Simulation summary

Q: What does r2SCAN meta-GGA give for BaIrZnGa2 (space group No. 123)?
A: The elastic constant (C11) is 223 GPa, the elastic constant (C12) is 23.0 GPa, the elastic constant (C13) is 16.9 GPa, the elastic constant (C33) is 199 GPa, the elastic constant (C44) is 22.9 GPa and the elastic constant (C66) is 25.1 GPa.

Task: estimate the r2SCAN meta-GGA result for NbPdZn (space group No. 63).
Answer: elastic constant (C11) 211 GPa, elastic constant (C12) 146 GPa, elastic constant (C13) 146 GPa, elastic constant (C22) 241 GPa, elastic constant (C23) 84.7 GPa and elastic constant (C33) 268 GPa

Q: What does rev-vdW-DF2 give for Ag3VTe4 (space group No. 215)?
A: The calculated smallest direct gap is 0.675 eV.

Task: estimate the rev-vdW-DF2 result for SnGe6Se3Te4 (space group R3m) (+0.75% biaxial strain in the (0001) plane).
Answer: volume 26.3 Å³ per atom

Task: estimate the r2SCAN meta-GGA result for Sr incorporated on the Hf site in a-HfSiO4 (EF = E_VBM, μ_Sr = E(fcc Sr), μ_Hf = E(hcp Hf), energies per atom, average over sites) (remark: the same calculation in HSE06 failed its lab check; a learned potential made the glass).
Answer: formation energy (charge 0) 5.14 eV, formation energy (charge -1) 6.19 eV and formation energy (charge -2) 7.14 eV

Q: What does PET-MAD-S 1.6 (machine-learned potential) give for TiNb3C2P2 (space group No. 156)?
A: The bulk modulus is 199 GPa.

Q: What does r2SCAN+rVV10 give for the K2P2S6 (100) surface (space group No. 71)?
A: The surface energy is 0.23 J/m².

Q: What does r2SCAN meta-GGA give for ThPaSi2O8 (space group I-4m2)?
A: The hole mass (along c) is 13 m_e.

Task: estimate the r2SCAN+rVV10 result for C13H17ClN2O (space group No. 2).
Answer: elastic constant (C44) 7.4 GPa, elastic constant (C55) 3.9 GPa, elastic constant (C66) 3.7 GPa, elastic constant (C14) 0.8 GPa, elastic constant (C15) 0.1 GPa and elastic constant (C16) -0.8 GPa

Q: What does r2SCAN meta-GGA give for Hf6Ru5Rh (space group Immm)?
A: The resistivity times mean free path along worst axis is 20.8 ×10⁻¹⁶ Ω m².

Task: estimate the r2SCAN with HSE06 band edges result for interstitial Mo in scheelite-type CaMoO4 (space group I41/a) (remark: further charges may be stable).
Answer: unpaired electrons (charge +4) 0.00, unpaired electrons (charge +3) 1, unpaired electrons (charge +1) 1 and unpaired electrons (charge 0) 0.00

Task: estimate the r2SCAN+rVV10 result for CuN2F2 (space group C2/m).
Answer: electron density of states mass 31 m_e, effective density of conduction states at 300 K 4.3e+21 per cm³, distance to the next conduction band of its spin 0.21 eV, hole mass 10 m_e, hole mass within layers 6.7 m_e and hole density of states mass 10 m_e